When N on the O site in BaBiSbO6 (#163) is calculated with r2SCAN with HSE06 band edges, the (+3/+2) charge transition level above the VBM is 0.66 eV, the (+3/+2) charge transition level below the CBM is 2.70 eV, the (+2/+1) charge transition level above the VBM is 1.50 eV, the (+2/+1) charge transition level below the CBM is 1.86 eV, the (+1/0) charge transition level above the VBM is 2.14 eV and the donor ionization energy (+1/0) is 1.21 eV.